r²SCAN predicts that Pd2DySi2 (I4/mmm, #139) has a ρa(300 K) of 21 μΩ cm and a ρc(300 K) of 8.9 μΩ cm.

r²SCAN predicts that NbZrB4 (P6/mmm, #191) has a ρa(300 K) of 6.2 μΩ cm and a ρc(300 K) of 7.8 μΩ cm.

r²SCAN gives Ti6C2N (P42/mnm, #136) a ρa(300 K) of 32 μΩ cm and a ρc(300 K) of 21 μΩ cm.

r²SCAN predicts that Ta3SnS6 (P63/mcm, #193) has a ρa(300 K) of 49 μΩ cm and a ρc(300 K) of 1000 μΩ cm.

r²SCAN predicts that Ni6MoNb (Pmm2, #25) has a ρa(300 K) of 42 μΩ cm, an electrical resistivity along the b axis at 300 K of 15 μΩ cm and a ρc(300 K) of 69 μΩ cm.